DFT results

Task: estimate the r2SCAN meta-GGA result for CuBeGaSe3 (C2221).
Answer: net moment 0.00 μB per formula unit

Task: estimate the r2SCAN+U+rVV10 result for Fe18O27·2H2O (C2, No. 5).
Answer: total spin moment per formula unit 0.00 μB

Task: estimate the r2SCAN meta-GGA result for PbHgF8 (P4/mbm, No. 127).
Answer: net magnetic moment per formula unit 0.00 μB

Q: What does r2SCAN meta-GGA give for ThRuP (I4_1md, No. 109)?
A: The magnetic moment per formula unit is 0.00 μB.